DFT results

| formula | space group | method | result |
|---|---|---|---|
| orthorhombic LaPdNi4 | Cmmm | PBEsol | D(E) averaged from about 0.2 eV below to about 0.2 eV above EF 1.119 states/eV per atom; spin polarization near the Fermi level -25.37 %; Voigt–Reuss–Hill shear modulus 64.18 GPa; VRH Young's modulus 168.8 GPa; largest atomic spin magnetic moment 0.308 μB; ν_VRH 0.315 |
| tetragonal Ca2ZnNSb | P4/mmm | r2SCAN | D(E) averaged from about 0.2 eV below to about 0.2 eV above EF 0.092 states/eV per atom |